Computed values

We ran r2SCAN+rVV10 on C3H4KN7O [P21] (remark: without LO-TO splitting) and found that its highest phonon wavenumber at q = 0 (without LO–TO splitting) is 3493 cm-1. We ran DFT-r2SCAN on Fe3Sn [Pm-3m, cubic] and found that its ε_2^inter(3 eV) is 9.7 and its ε_2^inter(5 eV) is 6.4. We ran r2SCAN+rVV10 on BaSrMgSe3 [Pnma] and found that its ΔE_f is -2.1 eV atom⁻¹. When C15H13FO2 [P-1, triclinic] is calculated with DFT-HSE06, the calculated bandgap energy is 4.2 eV. We ran DFT-r2SCAN on TiFeRhPt [I-4m2] and found that its shear modulus is 84.9 GPa, its modulus of elasticity in tension is 225 GPa, its Poisson's coefficient ν is 0.32, its ρ_calc is 11.8 g/cm^3, its bulk modulus under hydrostatic loading is 212 GPa and its universal elastic anisotropy index is 0.51. We ran DFT-r2SCAN on V2FeB2 [P4/mbm, tetragonal] and found that its net spin moment is 0.0 Bohr magnetons per atom. When NaAlW2O8 [C2/c, monoclinic] is calculated with DFT-r2SCAN, the ratio of bulk modulus to shear modulus is 1.89, the v_l is 3.73 km/s, the sound velocity v_T (shear mode) is 2.08 km/s, the v_m is 2.31 km/s, the T_Debye is 286 K and the κ_L,min is 0.76 W/mK. We ran r2SCAN+U on Li2NiW2O8 [P-1, triclinic] (at 600 K) and found that its frequency below which phonons contribute 50% of κ_L in 100 nm grains is 76 cm-1 and its frequency below which phonons contribute 90% of κ_L in 100 nm grains is 375 cm-1. When BaMn(BO3)2 [R-3, rhombohedral] is calculated with r2SCAN+rVV10, the shear modulus is 49 GPa and the modulus of elasticity in tension is 130 GPa. We ran r2SCAN+rVV10 on La2N [R-3m, rhombohedral] and found that its shortest La–N bond length is 2.57 Å. We ran r2SCAN + spin-orbit coupling on electrons in Cu2GaBSe4 [I-4] and found that its max. power factor/τ (T = 300 K) is 4.1 ×10¹⁰ W/(m K² s), its max. power factor/τ (T = 600 K) is 15 ×10¹⁰ W/(m K² s) and its max. power factor/τ (T = 900 K) is 30 ×10¹⁰ W/(m K² s). We ran DFT-r2SCAN on Ni3Ga2S2 [R-3m, rhombohedral] and found that its ε_2^inter(0.5 eV) is 61, its ε_2^inter(0.75 eV) is 28, its ε_2^inter(1 eV) is 20, its ε_2^inter(1.25 eV) is 16, its ε_2^inter(1.5 eV) is 13 and its ε_2^inter(2 eV) is 14.